Zr3Mo2S10 (space group P312); r2SCAN+rVV10; total magnetic moment per formula unit 0.00 μB
Cs2TeI4Br2 (space group I4/mmm, no. 139); r2SCAN+rVV10; total magnetic moment per formula unit 0.00 μB
melilite-type ZnBa2Ge2O7; r2SCAN; total magnetic moment per formula unit 0.00 μB
PdCo2Ti5Zr2 (space group P4/mbm, no. 127); r2SCAN; total magnetic moment per formula unit 0.00 μB
PdCo (space group P-3m1, no. 164); LDA; total magnetic moment per formula unit 1.97 μB
AlNi6Cr (space group P4/mmm, no. 123); revPBE; total magnetic moment per formula unit 1.35 μB
VK2Cl5Br (space group I4mm, no. 107); r2SCAN (remark: another spin order may be lower); total magnetic moment per formula unit 1.00 μB
ZrNiF7 (space group P21, no. 4); r2SCAN+U+rVV10 (remark: the magnetic order is undecided); total magnetic moment per formula unit 0.00 μB
epsilon-triiron nitride; PBE; total magnetic moment per formula unit 6.17 μB
beryllium metaphosphate (space group P1, no. 1); r2SCAN+rVV10; total magnetic moment per formula unit 0.00 μB
Ni3PtCo4 (space group C2/m, no. 12); LDA (remark: another spin order may be lower); total magnetic moment per formula unit 8.71 μB
MgCuO2 (space group P-6m2); PBE (remark: doubtful); total magnetic moment per formula unit 0.39 μB
NbOCl2 (space group Pmn21); r2SCAN; total magnetic moment per formula unit 0.00 μB
Rb2MoOBr5 (space group I4mm); mBEEF (remark: other calculations of this phase find no net moment); total magnetic moment per formula unit 1.00 μB
TeS7 (space group P212121); r2SCAN+rVV10; total magnetic moment per formula unit 0.00 μB
Ni2ZrAl (space group Fm-3m); HSE06+D3; total magnetic moment per formula unit 0.89 μB
Zr2NiO5 (space group Cmcm, no. 63); r2SCAN+U; total magnetic moment per formula unit 0.00 μB
iron oxyfluoride (space group Ama2, no. 40); r2SCAN+U; total magnetic moment per formula unit 0.00 μB
Pd7ScAs2 (space group I4/mmm, no. 139); r2SCAN; total magnetic moment per formula unit 0.00 μB
CoNiLa2O6 (space group P21/c, no. 14); r2SCAN+U; total magnetic moment per formula unit 3.0 μB
Tl2MgHfS4 (space group C2/c); r2SCAN+rVV10; total magnetic moment per formula unit 0.00 μB
WK3O5 (space group P4/nmm, no. 129); r2SCAN+U; total magnetic moment per formula unit 0.00 μB
AlFeBa2O6 (space group P63mc, no. 186); r2SCAN+U; total magnetic moment per formula unit 0.00 μB
HfLaKO4 (space group P-421m, no. 113); r2SCAN; total magnetic moment per formula unit 0.00 μB